Simulation summary

Na2ScTiO4 (space group P2/m, no. 10) by PBEsol -> volume 11.1 Å³ per atom
amorphous 80SiO2-12SrO-8CaO (mol%) by r2SCAN+rVV10 (remark: a learned potential made the glass) -> electronic dielectric constant 2.35, static dielectric constant 5.71
Magnéli phase Ti7O13 by r2SCAN+U -> elastic constant (C24) 15.3 GPa, elastic constant (C25) -0.7 GPa, elastic constant (C26) -0.1 GPa, elastic constant (C34) 0.8 GPa, elastic constant (C35) -0.7 GPa, elastic constant (C36) -14.4 GPa
NaLi2AsO4 (space group Pmn21, no. 31) by r²SCAN -> bulk modulus 62 GPa
rhombohedral molybdenum disulfide (0001)/hexagonal boron nitride (0001) by r2SCAN+rVV10 -> work of separation 0.34 J/m², shortest distance across 3.37 Å, interface dipole 0.24 eV
Ti2TaV2B6 (space group Cmmm, no. 65) by r²SCAN -> volume 9.6 Å³ per atom
ilmenite-type NaNbO3 (space group R-3), (0001) surface by r²SCAN -> surface energy 0.45 J/m²
post-perovskite calcium stannate by r²SCAN -> highest polar longitudinal frequency 725 cm-1